Computed values

Within r2SCAN, harmonic, LaScS3 in Pnma (element: La) is found to have an RMS displacement of La along one axis at 298 K (r2SCAN) of 0.098 Å.